* CaPo in Fm-3m, electrons: HSE06+SOC Seebeck coefficient α for a doping density of 1e+18/cm³ at 300 K -477 μV/K, Seebeck coefficient α for a doping density of 1e+19/cm³ at 300 K -281 μV/K, Seebeck coefficient α for a doping density of 1e+20/cm³ at 300 K -110 μV/K, Seebeck coefficient α for a doping density of 1e+21/cm³ at 300 K -28 μV/K